Computed values

Crystal; Space group; System; Method; Result
TiVRu2; P4/mmm; Ru-99 Moessbauer spectrometry; r2SCAN meta-GGA; "isomer shift against Ru metal (Ru) 0.05 mm/s; quadrupole coupling (Ru) 0.16 mm/s; field gradient Vzz (Ru) 2.01 ×10²¹ V/m²; field gradient's asymmetry (Ru) 0.14"
Ni2Zn; P2/m; -; r2SCAN meta-GGA; "mean Bader charge (Ni) -0.13 e; mean Bader charge (Zn) 0.26 e"
Co2TaAl; Fm-3m; -; r2SCAN meta-GGA; "shear modulus 121 GPa; Young's modulus 305 GPa"
HfRuP; Pnma; -; r2SCAN meta-GGA; "interband ε2 (0.5 eV) 30; interband ε2 (0.75 eV) 18; interband ε2 (1 eV) 12; interband ε2 (1.25 eV) 19; interband ε2 (1.5 eV) 31; interband ε2 (2 eV) 25"
orthorhombic Y2TiO5; Pnma; -; HSE06 hybrid DFT; "theoretical least direct gap 5.33 eV; theoretical band gap with spin-orbit coupling 5.19 eV"
Y3ZnIn3Ge2; P-62m; -; r2SCAN meta-GGA; "interband ε2 (0.5 eV) 25; interband ε2 (0.75 eV) 32; interband ε2 (1 eV) 42; interband ε2 (1.25 eV) 49; interband ε2 (1.5 eV) 36; interband ε2 (2 eV) 24"
In2Al; I4/mcm; -; DFT (PBEsol); "lowest optical phonon at the zone centre (negative if imaginary) 53.61 cm⁻¹; resistivity from phonons at 300 K (in the basal plane) 9.476 μΩ cm; resistivity from phonons at 300 K (along c) 10.18 μΩ cm; electron-phonon coupling constant λ 0.746; electrons' mean free path at 300 K 8.752 nm"
HfH2Po; R3m; -; r2SCAN meta-GGA; "hole mass (in the ab plane) 0.20 m_e; hole mass (along c) 0.65 m_e"
Y4ZnSn3; Pmm2; -; r2SCAN meta-GGA; "mean Bader charge (Y) 1.55 e; mean Bader charge (Zn) -1.31 e; mean Bader charge (Sn) -1.63 e"
C19H15N3O; P-1; -; r2SCAN+rVV10; mean electron mass 3.40 m_e
LiPaNSe; R-3m; -; r2SCAN meta-GGA; "energy above hull 36 meV/atom; cohesive energy 5.58 eV/atom; density 7.70 g/cm³; formation energy with spin-orbit coupling -1.768 eV/atom"
MgSiS3; P21/m; 600 K; r2SCAN+rVV10; lattice thermal conductivity (b) 5.8 W/(m K)